We ran a calculation of effective masses (r²SCAN on r²SCAN+D3's structure, without spin-orbit coupling) on monoclinic bismuth thioiodide (space group C2/m, no. 12) and found that its lowest hole effective mass in any crystal direction is 0.73 m_0, its effective hole mass mh* along the direction of largest mass is 4.31 m_0, its density of states effective mass of holes mdh is 5.54 m_0, its VB1–VB2 splitting at the VBM is 0.32 eV and its minimum splitting between the top two valence bands near the VBM is 0.00 eV.